| compound | functional | remark | result |
|---|---|---|---|
| trigonal Sc2C (0001) on hexagonal Zr (0001) | r2SCAN+rVV10 | - | work of interfacial separation 3.21 J m-2; shortest interatomic distance across the interface 3.41 Å; work function of the film minus that of the substrate -0.0147 eV |
| cubic TbNiSb (110) on tetragonal CuInS2 (110) | r2SCAN+rVV10 | - | work of interfacial separation 1.43 J m-2; shortest interatomic distance across the interface 2.29 Å; interface dipole -1.22 eV |
| rhombohedral Y2C (0001) on hexagonal PtSb (10-10) | r2SCAN+rVV10 | - | work of interfacial separation 2.30 J m-2; shortest interatomic distance across the interface 2.83 Å; work function of the film minus that of the substrate -0.680 eV |
| cubic HfRu (111) on tetragonal Ga2Te5 (100) | r2SCAN+rVV10 | this method failed a lab check: work of separation | work of interfacial separation 2.99 J m-2 |
| P-3m1 Sm2O2S(0001) on Pn-3m SiC2N4(110) | r2SCAN+rVV10 | - | work of interfacial separation 0.72 J m-2; shortest interatomic distance across the interface 1.63 Å; interface dipole -1.43 eV |
| Pnma Sr2Sn(100) on Cmcm Ta3N5(110) | r2SCAN+rVV10 | - | work of interfacial separation 1.23 J m-2; shortest interatomic distance across the interface 2.55 Å; interface dipole -1.79 eV |
| monoclinic NbSe3 (10-1) on trigonal La2O3 (0001) | r2SCAN+rVV10 | this method failed a lab check: work of separation | work of interfacial separation 0.35 J m-2 |
| P-3m1 Mg3Nb6O11(0001) on R-3 CrCl3(0001) | r2SCAN+rVV10 | - | work of interfacial separation 1.29 J m-2; shortest interatomic distance across the interface 2.50 Å; interface dipole -2.06 eV |
| I222 Ag2BaSnSe4(001) on Fm-3m Rb2PbCl6(100) | r2SCAN+rVV10 | - | work of interfacial separation 0.344 J m-2; shortest interatomic distance across the interface 3.13 Å; interface dipole -0.0799 eV |
| cubic ZnS (100) on orthorhombic SrCO3 (100), coincidence cell 3 | r2SCAN+rVV10 | - | work of interfacial separation 0.831 J m-2; shortest interatomic distance across the interface 1.97 Å; interface dipole 2.49 eV |
| rhombohedral HgIn (01-12) on orthorhombic Na3AgO2 (110) | r2SCAN+rVV10 | this method failed a lab check: work of separation | work of interfacial separation 0.880 J m-2 |
| P4/nmm LaCuOS(001) on F-43m SiC(110) | r2SCAN+rVV10 | - | work of interfacial separation 1.84 J m-2; shortest interatomic distance across the interface 1.95 Å; interface dipole -0.71 eV |